DFT results

At the r2SCAN meta-GGA level, hexagonal Fe2 Ta1 [P6<sub>3</sub>/mmc, hexagonal] (remark: without LO-TO splitting) shows a highest optical phonon frequency at Γ of 393 cm-1.

According to r2SCAN meta-GGA, neutral Vac<sub>Ru</sub> in modified-fluorite RuO<sub>2</sub> (Ru-rich) has an unrelaxed formation energy E<sub>f</sub> of 6.37 eV and a change in net magnetic moment of 0.9 Bohr magnetons.

At the r2SCAN meta-GGA level, cubic In4 Ni4 Sr3 [I-43m, cubic] shows a reflectance at 450 nm of 46 %, a reflectance at 550 nm of 54 %, a reflectance at 633 nm of 54 % and a reflectance at 650 nm of 54 %.

According to r²SCAN with HSE06 band edges, Sb on Na's site in Na3SbO3 [I-43m] (in the growth that favours it most) has a formation energy E<sub>f</sub> of the defect with charge -2 for a Fermi level at the top of the valence band of 9.07 eV.

According to HSE06 hybrid DFT, monoclinic Al1 Cu1 Ge2 S6 [C2/c, monoclinic] has a theoretical band gap E<sub>g</sub> of 2.4 eV.

At the r2SCAN meta-GGA level, cubic Ga1 Mo6 Pt1 [Pm-3, cubic] shows a bulk modulus B<sub>0</sub> of 264 GPa.

According to r2SCAN meta-GGA, CsPbF5 [Imma] has a theoretical density of 4.73 g/cm³.

At the r²SCAN+rVV10 level, monoclinic Cl2 S2 Zr1 [C2/m, monoclinic] shows a hole effective mass at 2° from [101] of 0.89 m_e, an effective mass of holes in the [10−1] direction of 6.9 m_e and a hole mass along the b-axis of 48 m_e.

At the r²SCAN shifted to the HSE06 gap level, orthorhombic Br1 O4 Yb3 [Cmcm, orthorhombic] shows a direct-transition absorption onset at α = 1 × 10⁴ cm⁻¹ of 4.51 eV, a theoretical excess of the optical onset over the energy gap of 0.00 eV, a direct-transition absorption onset at α = 10 × 10⁴ cm⁻¹ of 4.55 eV, a coefficient of direct absorption for 589 nm light of 0.00 per μm and a photovoltaic efficiency limit of a 0.5 μm film from direct optical transitions of 0.0 %.

At the r²SCAN+rVV10 with HSE06 band edges level, the MoSe<sub>2</sub>(0001) (P6<sub>3</sub>/mmc)/Ar(111) (Fm-3m) heterojunction shows a valence band step from the substrate to the film of 5.77 eV and a conduction band step from the substrate to the film of -3.24 eV.

According to r2SCAN meta-GGA, hexagonal Sc1 Se1 [P6<sub>3</sub>mc, hexagonal] has a formation energy from the elements of -1.4 eV/atom.

At the r²SCAN, intrinsic part, bands filled at 300 K level, tetragonal K1 Pd4 Tl6 [I-42m, tetragonal] shows a SHC for spin along the spin-current direction (r2SCAN) of 316 ħ/e S/cm and a r2SCAN SHC of 502 ħ/e S/cm.

At the r²SCAN+rVV10 level, the (110) surface plane of monoclinic Ag1 As1 Ba1 S3 [C2/m, monoclinic] (outermost layer BaAgS, subsurface S, from the bulk band edges) shows a VBM depth below vacuum of 5.1 eV.

At the HSE06 + SOC level, hole transport in tetragonal Cd2 Ge1 P4 Si1 [I-4, tetragonal] shows a thermopower S with 1e+18 carriers/cm³ at 300 K of 421 uV/K, a thermopower S with 1e+19 carriers/cm³ at 300 K of 247 uV/K, a thermopower S with 1e+20 carriers/cm³ at 300 K of 140 uV/K and a thermopower S with 1e+21 carriers/cm³ at 300 K of 63 uV/K.

According to r2SCAN meta-GGA, orthorhombic Ga9 Mn2 Y3 [Immm, orthorhombic] has an elastic stiffness C11 of 169 GPa, an elastic stiffness C12 of 68.3 GPa, an elastic stiffness C13 of 44.5 GPa, an elastic stiffness C22 of 133 GPa, an elastic stiffness C23 of 48.6 GPa and an elastic stiffness C33 of 141 GPa.

At the r2SCAN meta-GGA level, the (010) surface plane of monoclinic double perovskite Sr<sub>2</sub>YNbO<sub>6</sub> (outermost layer O, subsurface O and SrO) shows a surface energy per unit area of 1.2 J m-2.

According to r2SCAN meta-GGA, antimony-121 Mössbauer spectra of tetragonal Ag1 La2 Rh4 Sb3 [P-4m2, tetragonal] has a site-averaged isomer shift δ<sub>IS</sub> (rel. to InSb) of 1.99 mm/s.

According to r2SCAN meta-GGA, La5CO4 [I4/m] has a CIE 1976 lightness of 61, a CIELAB red-green coordinate a* of 2, a CIELAB b* of 26 and a CIE 1976 a,b chroma of 26.

According to r2SCAN meta-GGA, CsCl-type RuSi has an ε″ (interband, 3 eV) of 14 and an ε″ (interband, 5 eV) of 7.0.

At the r²SCAN+rVV10 level, rhombohedral Bi2 Ge2 Te5 [R3m, rhombohedral] shows a distance between the nearest germanium and tellurium atoms of 2.82 Å and a distance between the nearest bismuth and tellurium atoms of 3.03 Å.

According to r2SCAN meta-GGA, rhombohedral Al1 Ir3 La2 [R-3m, rhombohedral] has a lanthanum electric field gradient (V<sub>zz</sub>) of 8.90 ×10²¹ V/m², a La quadrupolar asymmetry parameter η<sub>Q</sub> of 0.00, a magnitude of the La quadrupole coupling constant of 44.3 MHz, a highest pure quadrupole resonance frequency of lanthanum of 9.50 MHz, an aluminum electric field gradient (V<sub>zz</sub>) of -2.36 ×10²¹ V/m² and an Al quadrupolar asymmetry parameter η<sub>Q</sub> of 0.00.

At the r2SCAN meta-GGA level, orthorhombic Ge1 Hf1 [Cmcm, orthorhombic] shows an elastic stiffness C44 of 39.6 GPa, an elastic stiffness C55 of 140 GPa and an elastic stiffness C66 of 55.7 GPa.

According to r²SCAN0, Lu5CdSc5SiO18 [P1] has a cell volume per atom of 12 Å^3/atom.

At the r²SCAN+U level, YZn3Mn4O12 [Im-3] shows a μ_0M_s of 0.77 T and a spin polarization P at the Fermi energy of 100 %.